According to HSE06 + SOC, valence-band holes in As4 Ga4 Hg1 Se1 in R3m, rhombohedral has a Seebeck coefficient at 900 K and a carrier concentration of 1e+18 cm⁻³ of 570 μV K⁻¹, a Seebeck coefficient at 900 K and a carrier concentration of 1e+19 cm⁻³ of 391 μV K⁻¹, a Seebeck coefficient at 900 K and a carrier concentration of 1e+20 cm⁻³ of 213 μV K⁻¹ and a Seebeck coefficient at 900 K and a carrier concentration of 1e+21 cm⁻³ of 96 μV K⁻¹.

At the r²SCAN+rVV10 level, Ag1 S2 Se6 Ta4 in C2/m, monoclinic shows an interband contribution to ε2 at 3 eV of 6.5 and an interband contribution to ε2 at 5 eV of 12.

According to DFT-r2SCAN, a (0 0 1)-oriented Be1 Pt5 Ta1 surface in P4/mmm, tetragonal has an E_surf of 1.86 J m⁻².

According to PBEsol+DMFT at 600 K with a fixed double counting, Mn4Fe2Ga3 in C2/m (double counting: fixed, bands: pbesol, kelvin: 600) has a proportion of states on the magnetic ions at the poorer edge of the DMFT band gap, defined as 0 if the gap is absent or set by a broad band of 0.00 % and a site-averaged persistent magnetic moment μ_Mn in DMFT of 2.94 Bohr magnetons.

At the r²SCAN+rVV10 level, Bi1 Li1 Np1 S4 in Imma, orthorhombic shows a Bi quadrupolar coupling magnitude of 73.3 MHz and a max. NQR freq. (Bi) of 11.2 MHz.

According to r²SCAN+U, Cu7 La1 O12 in Im-3, cubic has a r2SCAN+U BTE 4ph share of heat-carrying phonon scattering at T = 300 K of 3.0 %.

According to DFT-r2SCAN, La1 Ru1 Si3 in I4mm, tetragonal has a single-crystal elastic constant C11 of 199 GPa, a single-crystal elastic constant C12 of 70.1 GPa, a single-crystal elastic constant C13 of 82.7 GPa, a single-crystal elastic constant C33 of 215 GPa, a single-crystal elastic constant C44 of 68.5 GPa and a single-crystal elastic constant C66 of 65.7 GPa.

According to DFT-r2SCAN, Mg1 Rh2 Sc1 in P4/mmm, tetragonal has a bandwidth of hyperbolic dispersion of 0.00 eV and an average interband ε₂ between 800 and 2500 nm of 29.